HSE run on MgCd2As2 (space group P-3m1) finished: computed direct band gap = 0.591 eV
r²SCAN run on Sc6ZrS8 (space group Fm-3m) finished: colour parameter L* = 66, color coordinate a* = 18, yellowness (b*) = 59, C*_ab = 61
r²SCAN run on Cs2NaInH6 (space group Fm-3m), at 1.5 GPa finished: lowest zone-centre optic mode frequency (negative when imaginary) = 81.09 cm^-1, direction-averaged optical dielectric constant = 3.712, static refractive index n(0) averaged over directions = 1.927, birefringence (n_e − n_o) = 0.000
r²SCAN run on Sr2RhAg2 (space group C2/m) finished: EFG V_zz (Rh) = 3.90 ×10²¹ V/m², quadrupole asymmetry parameter for rhodium = 0.83
WC run on HfCu2In(110) surface (space group Fm-3m), 8.9 Å thick finished: work function = 4.39 eV
LDA run on Hf2Al (space group I4/mmm) finished: ΔE_f = -0.24 eV/atom
r²SCAN run on HfTaSb (space group I4/mmm) finished: ΔE_f = -0.41 eV/atom
r²SCAN run on Y3ScZn4 (space group R-3m) finished: average Bader volume of Y = 17.2 Å³, average Bader volume of Sc = 13.5 Å³, average Bader volume of Zn = 27.0 Å³